First-principles data

DFT-HSE06 run on SrUMoO6 (C2/c, #15) finished: highest Mo on-site moment magnitude within atom-centered spheres = 0.97 μ_B, highest U on-site moment magnitude within atom-centered spheres = 0.11 μ_B